Calculated properties

Formula & Symmetry & Case & Functional & Remark & Surface ionization energy [eV] \\
\hline
PbSb2O6-type SrSb$_2$O$_6$ & - & (0001) surface plane & r2SCAN meta-GGA & - & 5.0 \\
CdBeSi$_2$P$_4$ & I$\bar{4}$ & (100) surface plane & r2SCAN meta-GGA & - & 5.3 \\
SrLu2O4 & Pnma & (100) surface, ending in half a plane of Sr over O, from the bulk band edges & r2SCAN meta-GGA & - & 3.3 \\
HgCd3Te4 & P-4m2 & (001) surface, ending in half a plane of Hg over Te, from the bulk band edges & HSE06 hybrid DFT & - & 5.4 \\
SnGa$_4$As$_2$Se & I$\bar{4}$2m & (102) surface plane & r2SCAN+rVV10 & - & 5.0 \\
InGa2TeSe2 & Cm & sheet, 1 layer & r2SCAN+D3(BJ) & doubtful & 5.5 \\
BaSeF$_6$ & R$\bar{3}$m & (10$\bar{1}$0) surface plane, terminated by F over 2 F and BaSe, from the bulk band edges & HSE06 hybrid DFT & - & 7.4 \\
VSiF$_6$ & R$\bar{3}$ & (10$\bar{1}$4) surface plane, terminated by F over F and VSiF$_2$, from the bulk band edges & HSE06 hybrid DFT & - & 6.6 \\